Simulation summary

crystal & space group & case & method & result \\
\hline
monoclinic Mg$_{2}$ScPd$_{2}$ & C2/m & [001] axis strained by +1.6%, remaining dimensions unchanged & GGA-PBEsol & average nearest-neighbour interatomic distance 2.745 Å; shortest bond length from Mg to its first coordination sphere 2.730 Å; longest Mg–X distance (X = first-shell neighbor) 3.407 Å \\
orthorhombic PbO & Imm2 & +1.6% (001) biaxial strain, out-of-plane dimension fixed & r²SCAN & average nearest-neighbour interatomic distance 2.278 Å; shortest bond length from Pb to its first coordination sphere 2.262 Å \\
rhombohedral Cr$_{3}$N$_{2}$ (0001) surface & R$\bar{3}$c & 9.4 Å thin film & r²SCAN & average nearest-neighbour interatomic distance 1.865 Å; extent of the slab's atomic coordinates along the surface normal 8.962 Å; shortest interatomic distance 1.801 Å \\
trigonal RbCdGaBr$_{6}$ & P312 & using the RbCdInBr$_{6}$ cell parameters & r²SCAN & average nearest-neighbour interatomic distance 2.705 Å; average distance from the Ga site to its 6 nearest neighbors 2.573 Å \\